Crystal  Symmetry  Functional  Remark  Total spin moment per formula unit [μB]
TlNbI3Br3  R3  vdW-DF-cx  -  0.00
monoclinic Cl7 Re1 W1  C2/m, monoclinic  r2SCAN+U+rVV10  -  0.00
trigonal Ir1 O5 P2  P321, trigonal  r2SCAN+rVV10  -  0.00
Sc12Ni5Bi  Immm  DFT (r2SCAN)  the magnetic order is undecided  1.53
Co3NiSn2  Amm2  DFT-PBE  another spin order may be lower  2.63
tetragonal Cr1 Ir12 Ti3  P4/mmm, tetragonal  DFT (r2SCAN)  -  0.00
MgGeAs2  I-42d  hybrid DFT (HSE06)  -  0.00
triclinic ferrous pyrophosphate  P-1, triclinic  r2SCAN+U  -  0.00
monoclinic S4 Sc1 Tl1 Zr1  C2/m, monoclinic  r2SCAN+rVV10  -  0.00
monoclinic Cu2 Ge3 O8  C2/m, monoclinic  DFT-PBEsol  not the ground state  2.00
rhombohedral lead metavanadate  R3m, rhombohedral  DFT (r2SCAN)  -  0.00
orthorhombic cesium tellurate  Pnma, orthorhombic  DFT (r2SCAN)  -  0.00
cubic Au1 Mn1 Sb1  F-43m, cubic  DFT-PBEsol  not the ground state  4.56
orthorhombic Fe3 Mg1 O5  Cmcm, orthorhombic  r2SCAN+U  -  0.00
hexagonal Al1 Pt1 V1  P6_3/mmc, hexagonal  DFT (r2SCAN)  other calculations of this phase find no net moment  2.29
Y2Si  P-62m  DFT (r2SCAN)  -  1.97
monoclinic Mg1 O6 Sr1 Ta1 Y1  Pc, monoclinic  DFT (r2SCAN)  -  0.00
Ba4Nb14O23  Cmmm  DFT (r2SCAN)  -  0.00
orthorhombic silver tungstate  Pbam, orthorhombic  r2SCAN+rVV10  -  0.00
Be3AlCrN5  P21  DFT (r2SCAN)  -  0.00
monoclinic Ca2 O5 W1  P2_1, monoclinic  r2SCAN+U  -  0.00
cubic Co1 Ge1  Pm-3m, cubic  DFT-PBE  -  0.85
RuSi2  C2/m  DFT (r2SCAN)  -  0.00
L11 PdPt  -  DFT (r2SCAN)  the magnetic order is undecided  0.7